First-principles data

crystal, symmetry, functional, result
Pb3Zn2CdS3Se3, Cm, HSE06, unit-cell volume 681.7 Å³; number of atoms in the cell 24
CeAgPb, P63mc, PET-OMat-S (machine-learned potential), unit-cell volume 163.1 Å³; number of formula units Z 2
HgCdAsBr, Pmma, r2SCAN+rVV10, unit-cell volume 486.9 Å³; number of formula units Z 4
PbZn3Se2Te2, R3m, PBE, "unit-cell volume (hexagonal axes, Z = 3) 761.7 Å³"
Zr5Sn3, P63/mcm, optB88-vdW, unit-cell volume (16 atoms) 364.3 Å³
Sr3Nb5O15, P4/mbm, HSE06, unit-cell volume (46 atoms) 607.7 Å³; volume per atom 13.21 Å³
AgRuTaO5, Pbam, r2SCAN, unit-cell volume (Z = 4) 416.0 Å³
La2BiAlO6, P4/mmm, PBEsol, unit-cell volume (Z = 1) 139.3 Å³
ZrSi3S8, P21/c, r2SCAN+rVV10, unit-cell volume 1102 Å³; number of formula units Z 4
calcium nickel nitride (CaNiN), P42/mmc, SevenNet-0 (machine-learned potential), unit-cell volume (6 atoms) 89.17 Å³
In3Ga3S3TeSe2, P31m, PBEsol+D3(BJ), unit-cell volume (12 atoms) 294.3 Å³
In3Ga2BN6, P3m1, PET-OMAD-S (machine-learned potential), unit-cell volume 150.4 Å³; number of atoms in the cell 12; volume per atom 12.53 Å³
La8CoPd3, R-3m, SOGGA, "unit-cell volume (hexagonal axes, Z = 3) 1027 Å³"
Ti2SiMoC4, P3m1, MACE-MPA-0 (machine-learned potential), unit-cell volume 198.6 Å³; number of formula units Z 2
Mg2Ag6B, Fm-3m, PET-MAD-S 1.6 (machine-learned potential), unit-cell volume (36 atoms) 602.3 Å³
Hf2ZrO6, Immm, PBE, unit-cell volume 197.5 Å³; number of formula units Z 2
HfTiW2Mo2, Imm2, r2SCAN, unit-cell volume (12 atoms) 210.6 Å³; volume per atom 17.55 Å³
Cs7AgSn8I8O48, P3, r2SCANh, unit-cell volume 1311 Å³; number of formula units Z 1; volume per atom 18.21 Å³
AgBiTeSe, P63mc, r2SCAN+rVV10, unit-cell volume 239.0 Å³; number of formula units Z 2
Nb6CuPb, Pm-3, rVV10, unit-cell volume 147.9 Å³; number of atoms in the cell 8
MoO3·H2O, C2, PBEsol, unit-cell volume 300.2 Å³; number of atoms in the cell 28
CsPbBr3, Amm2, MACE-MPA-0 (machine-learned potential), unit-cell volume 848.1 Å³; number of atoms in the cell 20
InAl2P2Sb, P3m1, r2SCAN+D3(BJ)-ATM, unit-cell volume 148.4 Å³; number of atoms in the cell 6; volume per atom 24.74 Å³
CsYHgSe3, Cmcm, r2SCAN+rVV10, unit-cell volume (Z = 4) 740.9 Å³
Mg2PbZnSe4, Pm, PBEsol, unit-cell volume 212.7 Å³; number of atoms in the cell 8; volume per atom 26.59 Å³
PbH3SBr3, Cm, r2SCAN+rVV10, unit-cell volume 733.4 Å³; number of atoms in the cell 32
Hf5B4N, R-3m, r2SCAN, unit-cell volume (hexagonal axes) 403.1 Å³; number of formula units Z 3
germanium monosulfide (GeS), P63/mmc, LDA, unit-cell volume (4 atoms) 75.49 Å³
Cu2MoO6, C2, r2SCAN, unit-cell volume 514.8 Å³; number of atoms in the cell 36
CsRb5C2O6F2, Pm, vdW-DF2, unit-cell volume 322.0 Å³; number of formula units Z 1
antipolar orthorhombic zirconium dioxide, -, HSE06+D3, unit-cell volume 263.0 Å³; number of atoms in the cell 24
NaPdIn, P4/nmm, r2SCAN, unit-cell volume (6 atoms) 139.3 Å³; volume per atom 23.22 Å³